{"compound": "InPd3Ba3", "space_group": "Cmcm, no. 63", "method": "r2SCAN", "ε′(633 nm)": -1.7, "absorptive part ε_2 of the complex permittivity for 633 nm light": 11}
{"compound": "a-Al0.94Si0.06O0.97N0.38", "method": "r²SCAN+rVV10", "remark": "a learned potential made the glass", "mass density ρ_m [g cm⁻³]": 3.08}
{"compound": "MnV2Se4S2", "space_group": "R3m", "method": "r²SCAN+rVV10", "magnetisation μ_0M [T]": 0.20, "spin polarization at the Fermi level [%]": 78}
{"compound": "L12 AgPt3", "method": "r2SCAN", "remark": "with spin-orbit coupling", "E_hull (compound itself excluded from the hull) [meV/atom]": 56}
{"compound": "Zr6FeNi", "space_group": "Amm2", "method": "r2SCAN", "logarithmic volume derivative of the magnetic moment": 3.17, "bulk modulus −V(∂P/∂V) [GPa]": 99.3}
{"compound": "Li7N4H5", "space_group": "Pna2_1, no. 33", "method": "r2SCAN", "E_hull [meV/atom]": 6, "crystal binding energy relative to isolated atoms [eV per atom]": 3.19, "crystallographic density D_x [g cm⁻³]": 1.42}
{"compound": "Mg3In", "space_group": "R-3m", "method": "r2SCAN", "mean Bader atomic volume of magnesium [Å³]": 10.8, "mean Bader atomic volume of indium [Å³]": 56.4}
{"compound": "AgPdSr2", "space_group": "P4/mmm, no. 123", "method": "HSE06", "K_0 [GPa]": 32}